Q: What does MACE-MPA-0+D3(BJ) (machine-learned potential) give for orthorhombic BaPbZr2O6 [Amm2]?
A: The unit cell volume is 300.9 Å³ and the number of atoms in the cell is 20.

Q: What does r²SCAN+rVV10 give for trigonal CsLiZn12Al2 [P-3m1]?
A: The unit cell volume is 278.9 Å³ and the number of formula units Z is 1.

Q: What does r²SCAN give for tetragonal TiNbN2 [P4/mmm]?
A: The unit cell volume is 40.72 Å³ and the number of atoms in the cell is 4.

Q: What does r²SCAN give for monoclinic Ba2Sr4C9 [C2/m]?
A: The unit cell volume (Z = 2) is 558.0 Å³ and the volume per atom is 18.60 Å³.

Task: estimate the r²SCAN result for pyrochlore Tl2Pt2O7.
Answer: unit cell volume 1059 Å³ and number of formula units Z 8

Task: estimate the r²SCAN result for tetragonal Mg5S4Se [I4/mmm].
Answer: unit cell volume 364.0 Å³ and number of formula units Z 2

Task: estimate the r²SCAN result for W3Mo2Cr [Cmmm].
Answer: unit cell volume (Z = 4) 362.4 Å³

Q: What does r²SCAN+D3(BJ) give for hexagonal NbMo2TaS8 [P-6m2]?
A: The unit cell volume is 223.7 Å³ and the number of formula units Z is 1.